According to DFT (r2SCAN), NaBaFe2O6 (space group C2/m) has a unit cell volume (Z = 2) of 271.4 Å³ and a volume per atom of 13.57 Å³. According to DFT (r2SCAN), AuAgF5 (space group P-1) has a conventional cell volume of 106.1 Å³ and a number of atoms in the cell of 7. According to SevenNet-l3i5 (machine-learned potential), Cu₄SSe (space group Amm2, orthorhombic) has a unit cell volume of 210.5 Å³ and a number of formula units Z of 2. According to MACE-MPA-0+D3(BJ) (machine-learned potential), Sn3SiC4 (space group P-43m) has a unit-cell volume of 116.0 Å³, a number of atoms in the cell of 8 and a volume per atom of 14.50 Å³. At the PET-OMat-S (machine-learned potential) level, Ru₄IrCo (space group P3m1, trigonal) shows a unit cell volume (Z = 1) of 80.84 Å³. According to DFT (PBEsol), hcp Ta (space group P6₃/mmc, hexagonal) has a volume of the conventional unit cell (2 atoms) of 36.27 Å³. According to r²SCAN+rVV10, Fr₆OTe₂ (space group P3̄m1, trigonal) has a unit-cell volume of 395.6 Å³, a number of atoms in the cell of 9 and a volume per atom of 43.96 Å³. According to r²SCAN+rVV10, LiSbS₂ (space group P2₁/m, monoclinic) has a unit-cell volume (Z = 2) of 165.0 Å³ and a volume per atom of 20.62 Å³. According to GFN1-xTB (tight binding), AlGaP₂ (space group P3m1, trigonal) has a unit-cell volume of 87.72 Å³, a number of formula units Z of 1 and a volume per atom of 21.93 Å³. At the DFT (PBEsol) level, Pd₄Ga₃Ge (space group R3, rhombohedral) shows a unit-cell volume (hexagonal axes) of 352.3 Å³ and a number of atoms in the cell of 24. At the DFT (r2SCAN) level, HfPt₆Al (space group P4/mmm, tetragonal) shows a unit cell volume of 123.3 Å³ and a number of formula units Z of 1. According to r²SCAN+rVV10, ZrTiSe₂Te₂ (space group P3̄m1, trigonal) has a unit cell volume (6 atoms) of 156.8 Å³. At the DFT (r2SCAN) level, Hf₅Ga₆ (space group Cmmm, orthorhombic) shows a conventional cell volume (Z = 2) of 400.2 Å³. According to rVV10, SiTe₂ (space group P2₁/c, monoclinic) has a unit cell volume of 405.8 Å³ and a number of formula units Z of 4. At the DFT (LDA) level, Sr₃ZrHf₂O₉ (space group Cmmm, orthorhombic) shows a unit cell volume of 406.7 Å³ and a number of atoms in the cell of 30. At the DFT (r2SCAN) level, Pt₄Ge₅ (space group P2₁/m, monoclinic) shows a cell volume of 1236 Å³, a number of atoms in the cell of 72 and a volume per atom of 17.16 Å³. According to DFT (r2SCAN), Ti₄CuAu₃ (space group P4/nmm, tetragonal) has a unit cell volume (16 atoms) of 258.7 Å³. According to r²SCAN+rVV10, Ba₂OS (space group Pmn2₁, orthorhombic) has a cell volume (8 atoms) of 215.4 Å³. According to PBE0, LiTl₁₁Pa₄F₃₂ (space group Imm2, orthorhombic) has a volume of the conventional unit cell of 1915 Å³ and a number of formula units Z of 2. According to r²SCAN+D4, Hg₃AlCl₄ (space group P1̄, triclinic) has a unit cell volume (16 atoms) of 435.7 Å³. At the r²SCAN+rVV10 level, Cs₂RbNi₃H₉ (space group R3̄m, rhombohedral) shows a volume of the conventional unit cell (hexagonal axes, Z = 3) of 572.6 Å³ and a volume per atom of 12.73 Å³. According to DFT (PBEsol), CuAgPb₂N₂O₂ (space group Pm, monoclinic) has a volume of the conventional unit cell of 140.3 Å³, a number of formula units Z of 1 and a volume per atom of 17.53 Å³. According to r²SCAN+rVV10, SrCaRhGa (space group R3m, rhombohedral) has a volume of the unit cell (hexagonal axes, 12 atoms) of 361.6 Å³. At the LAK level, Ti₂Zr₂O (space group P4/mmm, tetragonal) shows a unit-cell volume (5 atoms) of 86.94 Å³. At the PET-OMat-S (machine-learned potential) level, InGa (space group Cmmm, orthorhombic) shows a unit cell volume of 93.24 Å³ and a number of formula units Z of 2. At the PBEsol+D3(BJ) level, AgAl₃As₂Te₂ (space group P4̄m2, tetragonal) shows a volume of the conventional unit cell (8 atoms) of 203.7 Å³. According to WC, MgHgSe2 (space group P-4m2) has a volume of the unit cell of 110.3 Å³ and a number of formula units Z of 1. At the DFT (r2SCAN) level, Ta₃GeC (space group Pnma, orthorhombic) shows a volume of the conventional unit cell of 301.8 Å³, a number of formula units Z of 4 and a volume per atom of 15.09 Å³. At the CHGNet 0.3.0 (machine-learned potential) level, ScMoO2 (space group R-3m) shows a unit cell volume (hexagonal axes) of 176.5 Å³ and a number of formula units Z of 3. At the DFT (r2SCAN) level, alpha-TmAlB₄ shows a unit cell volume of 237.6 Å³, a number of formula units Z of 4 and a volume per atom of 9.900 Å³. According to r²SCAN+rVV10, Cs₂VSe₂S (space group C2/m, monoclinic) has a unit-cell volume (Z = 4) of 848.4 Å³. According to DFT (r2SCAN), Pb₂SnSeS₂ (space group C2/c, monoclinic) has a unit-cell volume (24 atoms) of 646.3 Å³.